Calculated properties

Q: What does r2SCAN give for the (010) surface of Sr2Al6O11 in Pnnm (ending in Sr over SrO2, from the bulk band edges)?
A: The surface EA is -0.39 eV.